Task: estimate the r²SCAN+rVV10 with HSE06 band edges result for phosphorus at the sulfur position (P<sub>S</sub>) in Cs<sub>2</sub>Ni<sub>3</sub>S<sub>4</sub> (P6<sub>3</sub>/mmc) (site 4e at 0 0 0.15, in the growth that favours it most).
Answer: charge-state +1 formation energy (E<sub>F</sub> at the VB maximum) 0.74 eV, charge-state 0 formation energy (E<sub>F</sub> at the VB maximum) 1.35 eV and charge-state -1 formation energy (E<sub>F</sub> at the VB maximum) 2.72 eV

Q: What does r2SCAN meta-GGA give for BaSi<sub>2</sub>B<sub>2</sub>O<sub>8</sub> (Pnma)?
A: The E<sub>hull</sub> is 0.0 meV atom⁻¹, the energy of cohesion is 6.57 eV atom⁻¹ and the volumetric mass density is 3.75 g/cm^3.

Q: What does r2SCAN meta-GGA give for NbO2 (C2) (at 600 K) (remark: metallic, and in good metals electrons carry most of the heat; the lattice part leaves out scattering by electrons, so may be too high)?
A: The lattice thermal conductivity along the a axis is 3.1 W m⁻¹ K⁻¹, the lattice thermal conductivity along the b axis is 3.3 W m⁻¹ K⁻¹ and the lattice thermal conductivity κ<sub>l</sub> in the c direction is 2.6 W m⁻¹ K⁻¹.

Task: estimate the r2SCAN meta-GGA result for Au<sub>6</sub>Ga<sub>2</sub>Al (P-62m).
Answer: volume per atom 17 Å³/atom

Task: estimate the HSE06+SOC result for electron transport in B1 YAs.
Answer: 300 K Seebeck coefficient when doped to 1e+18 carriers per cubic centimeter -12 μV K⁻¹, 300 K Seebeck coefficient when doped to 1e+19 carriers per cubic centimeter -12 μV K⁻¹, 300 K Seebeck coefficient when doped to 1e+20 carriers per cubic centimeter -14 μV K⁻¹ and 300 K Seebeck coefficient when doped to 1e+21 carriers per cubic centimeter -15 μV K⁻¹

Task: estimate the r2SCAN meta-GGA result for the (211) surface of Ir3Sn7 (Im-3m) (ending in half a plane of Sn over 2 Sn).
Answer: E<sub>surf</sub> 0.7 J/m^2

Experimentally, Ba2GeO4 (Pnma) has a density of 5.71 g/cm³ (orthorhombic).
Q: What does r²SCANh give for Ba<sub>2</sub>GeO<sub>4</sub> (Pnma)?
A: The computed min. direct gap is 5.89 eV, the volumetric mass density is 5.79 g/cm^3 and the formation energy with respect to competing phases is -62 meV atom⁻¹.

Task: estimate the r2SCAN meta-GGA result for In<sub>4</sub>SbTe<sub>3</sub> (I4/mmm).
Answer: magnetic moment 0.0 μ_B/atom